rSCAN run on K3NaS2O8 (P-3m1), +2.4% biaxial strain in the (10-10) plane, other dimensions held (remark: doubtful) finished: hole effective mass m_h* harmonically averaged over directions = 4.812 m_0
GFN1-xTB (tight binding) run on AlB3N2P2 (R3m, No. 160), at 6 GPa (remark: doubtful: the gap is so narrow that the bands may be inverted) finished: hole effective mass m_h* harmonically averaged over directions = 0.336 m_0